Calculated properties

With r²SCAN, we obtain for monoclinic Mo₆VTi₂ in C2/m a bulk modulus of 219 GPa.
Calculations on trigonal Co₉TiTa₂ in P3̄m1 with MACE-MPA-0 (machine-learned potential) yield a bulk modulus of 222 GPa.
With GGA-PBEsol, we obtain for orthorhombic AlGaInAs₃ in C222₁ a bulk modulus of 65 GPa.
Calculations on orthorhombic ordered Sn₀.₅Si₀.₅O₂ in C222₁ with GGA-PBEsol yield a bulk modulus of 10 GPa.
Calculations on rhombohedral ZnFe₃C in R3̄m with r²SCAN yield a bulk modulus of 161 GPa.
Calculations on orthorhombic Rh₃TiHf₂ in Immm with r²SCAN yield a bulk modulus of 193 GPa.
With LDA, we obtain for cubic AlMo₆Ge in Pm3̄ a bulk modulus of 259 GPa.
With r²SCAN, we obtain for tetragonal Al₃Ga₄InLa₂ in P4̄m2 a bulk modulus of 69 GPa.
Calculations on monoclinic InCdAgSe₃ in Cm with r²SCAN+rVV10 yield a bulk modulus of 53 GPa.
Calculations on tetragonal Rh₄CaSi₃ in P4/mmm with r²SCAN yield a bulk modulus of 152 GPa.
Calculations on Ba8CoTi3Si8O32 in P4 with r²SCAN+U yield a bulk modulus of 90 GPa.
Calculations on trigonal ordered Mg₀.₂Zn₀.₈O in P3m1 with r²SCAN yield a bulk modulus of 145 GPa.
Calculations on C26H30Cu2N4O10 in P-1 with r²SCAN+rVV10 yield a bulk modulus of 19 GPa.
Calculations on tetragonal gold dioxide (AuO₂) in P4₂/mnm with r²SCAN yield a bulk modulus of 199 GPa.
Calculations on tetragonal PtMn₄Ti₅ in P4/mmm with r²SCAN yield a bulk modulus of 127 GPa.
Calculations on tetragonal Fe₂VTa in P4/mmm with r²SCAN yield a bulk modulus of 144 GPa.
Calculations on monoclinic ScGeTe₃ in P2₁/m with r²SCAN+rVV10 yield a bulk modulus of 30 GPa.
Calculations on tetragonal Ti₂Ta₂GeSi in P4mm with GGA-PBEsol yield a bulk modulus of 183 GPa.
Calculations on tetragonal ordered In₀.₂₅Al₀.₇₅P in I4/mmm with GGA-PBEsol yield a bulk modulus of 101 GPa.
With r²SCAN+rVV10, we obtain for orthorhombic Al₂Ba₃Sb₄ in Pnma a bulk modulus of 33 GPa.
With r²SCAN, we obtain for tetragonal Cd₈Pt₄Na in I4/mmm a bulk modulus of 91 GPa.
Calculations on tetragonal AlW₂Ta₂ in I4/mmm with GGA-PBEsol yield a bulk modulus of 220 GPa.
Calculations on cubic InY₄Te₃ in Pm3̄m with r²SCAN+rVV10 yield a bulk modulus of 64 GPa.
With GGA-PBEsol, we obtain for Mg3GeN in Pm-3m a bulk modulus of 84 GPa.